Computed values

## Cl6Cs2NaY [Fm-3m]
r2SCAN+rVV10 results
S_vib(50 K): 90 J/(mol K)
S_vib(100 K): 198 J/(mol K)
S_vib(200 K): 343 J/(mol K)
S_vib(298 K): 437 J/(mol K)
S_vib(600 K): 607 J/(mol K)
S_vib(1000 K): 734 J/(mol K)